Simulation summary

Ba6BiSe2At3 [C2/m, #12] was studied in r2SCAN+rVV10, where its unit cell volume equals 1013 Å³ and its number of formula units Z equals 2.
Within r2SCAN+U, CsTl2UCl6 [R3, #146] is found to have a unit-cell volume (hexagonal axes, Z = 3) of 1146 Å³.